| crystal | space group | functional | result |
|---|---|---|---|
| rhombohedral GeIr₃Sc₂ | R-3m | DFT (r2SCAN) | unsigned quadrupole coupling constant (QCC) of Ge 36.3 MHz; highest pure quadrupole resonance frequency of germanium 6.05 MHz |
| monoclinic C₄I₂O₄Ru | C2/c | r2SCAN+rVV10 | unsigned quadrupole coupling constant (QCC) of I 1239 MHz; highest pure quadrupole resonance frequency of iodine 371 MHz |
| hexagonal LaRu | P6₃/mmc | DFT (r2SCAN) | unsigned quadrupole coupling constant (QCC) of Ru 61.8 MHz; highest pure quadrupole resonance frequency of ruthenium 18.5 MHz |
| monoclinic Co₂Pt₈V | C2/m | DFT (r2SCAN) | unsigned quadrupole coupling constant (QCC) of V 0.892 MHz; highest pure quadrupole resonance frequency of vanadium 0.177 MHz; asymmetry parameter of the electric field gradient at Co 0.62 |